{"compound": "Li6NiF8 (lithium nickel fluoride)", "space_group": "Fm-3m", "method": "DFT-HSE06", "size of the largest magnetic moment inside any nickel atomic sphere [Bohr magnetons]": 1.73}
{"compound": "K2CuVCl6 (potassium copper vanadium chloride)", "space_group": "C2", "method": "DFT-HSE06", "size of the largest magnetic moment inside any vanadium atomic sphere [Bohr magnetons]": 1.75}